Within r²SCAN+U, MgMn5O8 (space group I-4m2) (remark: the magnetic order is undecided) is found to have a total magnetic moment of 5.00 μB/formula unit.
Within DFT-r2SCAN, La5CoGe2 (space group Pbam) is found to have a total magnetic moment of 0.05 μB/formula unit.